## La4Au9Al13 [P-6m2]
r²SCAN results
remark: metallic, and in good metals electrons carry most of the heat
B/G: 2.28
longitudinal sound velocity: 4.43 km/s
shear sound velocity: 2.33 km/s
average speed of sound: 2.61 km/s
Debye temperature (ΘD): 288 K
κph,min: 0.70 W/m-K

## MnZnSiO4 [#63]
r2SCAN+U results
B/G: 2.63
longitudinal sound velocity: 7.07 km/s
shear sound velocity: 3.55 km/s
average speed of sound: 3.98 km/s
Debye temperature (ΘD): 534 K
κph,min: 1.6 W/m-K

## Tb5O10Se2Cl3 [#12]
r²SCAN results
B/G: 2.18
longitudinal sound velocity: 4.11 km/s
shear sound velocity: 2.19 km/s
average speed of sound: 2.45 km/s
Debye temperature (ΘD): 288 K
κph,min: 0.74 W/m-K

## 6H-Ru2HoBa3O9
r²SCAN results
B/G: 2.28
longitudinal sound velocity: 5.48 km/s
shear sound velocity: 2.88 km/s
average speed of sound: 3.22 km/s
Debye temperature (ΘD): 393 K
κph,min: 1.1 W/m-K

## EuBi2 [Cmcm]
r2SCAN+rVV10 results
remark: metallic, and in good metals electrons carry most of the heat
B/G: 1.80
longitudinal sound velocity: 2.74 km/s
shear sound velocity: 1.55 km/s
average speed of sound: 1.72 km/s
Debye temperature (ΘD): 163 K
κph,min: 0.33 W/m-K

## CeNbO4 [C2/c]
r2SCAN+U results
B/G: 2.55
longitudinal sound velocity: 5.44 km/s
shear sound velocity: 2.76 km/s
average speed of sound: 3.09 km/s
Debye temperature (ΘD): 385 K
κph,min: 1.1 W/m-K

## NbVWMo2 [P21/m]
r²SCAN results
remark: metallic, and in good metals electrons carry most of the heat
B/G: 2.70
longitudinal sound velocity: 5.76 km/s
shear sound velocity: 2.87 km/s
average speed of sound: 3.22 km/s
Debye temperature (ΘD): 384 K
κph,min: 1.0 W/m-K

## MoF3 [#167]
r2SCAN+U results
B/G: 1.28
longitudinal sound velocity: 3.42 km/s
shear sound velocity: 2.12 km/s
average speed of sound: 2.33 km/s
Debye temperature (ΘD): 287 K
κph,min: 0.73 W/m-K

## Al6MnSi2 [#189]
r²SCAN results
remark: metallic, and in good metals electrons carry most of the heat
B/G: 1.77
longitudinal sound velocity: 7.02 km/s
shear sound velocity: 3.98 km/s
average speed of sound: 4.43 km/s
Debye temperature (ΘD): 530 K
κph,min: 1.3 W/m-K

## GaPt9Zr2 [#123]
r²SCAN results
remark: metallic, and in good metals electrons carry most of the heat
B/G: 2.60
longitudinal sound velocity: 4.53 km/s
shear sound velocity: 2.28 km/s
average speed of sound: 2.56 km/s
Debye temperature (ΘD): 304 K
κph,min: 0.80 W/m-K

## PtBa2Se [#123]
r2SCAN+rVV10 results
B/G: 1.89
longitudinal sound velocity: 3.24 km/s
shear sound velocity: 1.80 km/s
average speed of sound: 2.01 km/s
Debye temperature (ΘD): 184 K
κph,min: 0.36 W/m-K

## InNi2CoC [#123]
r²SCAN results
remark: metallic, and in good metals electrons carry most of the heat
B/G: 2.38
longitudinal sound velocity: 5.93 km/s
shear sound velocity: 3.08 km/s
average speed of sound: 3.45 km/s
Debye temperature (ΘD): 457 K
κph,min: 1.3 W/m-K

## Ir2RhNiCo4 [#123]
r²SCAN results
remark: metallic, and in good metals electrons carry most of the heat
B/G: 2.22
longitudinal sound velocity: 5.33 km/s
shear sound velocity: 2.83 km/s
average speed of sound: 3.16 km/s
Debye temperature (ΘD): 406 K
κph,min: 1.1 W/m-K

## AlAu2MgSr [#119]
r²SCAN results
remark: metallic, and in good metals electrons carry most of the heat
B/G: 3.24
longitudinal sound velocity: 3.47 km/s
shear sound velocity: 1.62 km/s
average speed of sound: 1.83 km/s
Debye temperature (ΘD): 193 K
κph,min: 0.47 W/m-K

## PuH2CP2O6 [#12]
r²SCAN results
B/G: 1.52
longitudinal sound velocity: 4.32 km/s
shear sound velocity: 2.56 km/s
average speed of sound: 2.83 km/s
Debye temperature (ΘD): 371 K
κph,min: 1.0 W/m-K

## Ti2PdPtZn4 [P-4m2]
r²SCAN results
remark: metallic, and in good metals electrons carry most of the heat
B/G: 4.41
longitudinal sound velocity: 4.57 km/s
shear sound velocity: 1.91 km/s
average speed of sound: 2.16 km/s
Debye temperature (ΘD): 263 K
κph,min: 0.78 W/m-K

## SrYPt2 [P4/mmm]
r²SCAN results
remark: metallic, and in good metals electrons carry most of the heat
B/G: 2.33
longitudinal sound velocity: 3.47 km/s
shear sound velocity: 1.81 km/s
average speed of sound: 2.03 km/s
Debye temperature (ΘD): 212 K
κph,min: 0.49 W/m-K

## La4AsTe2S [#10]
r2SCAN+rVV10 results
remark: metallic, and in good metals electrons carry most of the heat
B/G: 1.84
longitudinal sound velocity: 4.33 km/s
shear sound velocity: 2.43 km/s
average speed of sound: 2.70 km/s
Debye temperature (ΘD): 258 K
κph,min: 0.52 W/m-K

## Au3Pt2 [#166]
r²SCAN results
remark: metallic, and in good metals electrons carry most of the heat
B/G: 5.42
longitudinal sound velocity: 3.50 km/s
shear sound velocity: 1.35 km/s
average speed of sound: 1.53 km/s
Debye temperature (ΘD): 178 K
κph,min: 0.53 W/m-K

## AcBr3 [#176]
r2SCAN+rVV10 results
B/G: 1.95
longitudinal sound velocity: 2.94 km/s
shear sound velocity: 1.62 km/s
average speed of sound: 1.81 km/s
Debye temperature (ΘD): 167 K
κph,min: 0.33 W/m-K

## Pd6Pt2Bi [C2/m]
r²SCAN results
remark: metallic, and in good metals electrons carry most of the heat
B/G: 4.55
longitudinal sound velocity: 4.02 km/s
shear sound velocity: 1.66 km/s
average speed of sound: 1.87 km/s
Debye temperature (ΘD): 222 K
κph,min: 0.64 W/m-K

## NiMo4Ta5 [#123]
r²SCAN results
remark: metallic, and in good metals electrons carry most of the heat
B/G: 3.04
longitudinal sound velocity: 4.93 km/s
shear sound velocity: 2.36 km/s
average speed of sound: 2.65 km/s
Debye temperature (ΘD): 312 K
κph,min: 0.84 W/m-K

## ordered VW0.5Mo1.5 [#65]
r²SCAN results
remark: metallic, and in good metals electrons carry most of the heat
B/G: 2.42
longitudinal sound velocity: 6.10 km/s
shear sound velocity: 3.15 km/s
average speed of sound: 3.52 km/s
Debye temperature (ΘD): 427 K
κph,min: 1.1 W/m-K

## GaFe2Si [#221]
r²SCAN results
remark: metallic, and in good metals electrons carry most of the heat
B/G: 1.89
longitudinal sound velocity: 7.11 km/s
shear sound velocity: 3.96 km/s
average speed of sound: 4.41 km/s
Debye temperature (ΘD): 593 K
κph,min: 1.7 W/m-K